Computed values

r2SCAN+rVV10 run on amorphous B66K18Si16 oxide (remark: a learned potential made the glass) finished: harmonic heat capacity (500 K) = 1.08 J/(g K), harmonic heat capacity (600 K) = 1.17 J/(g K)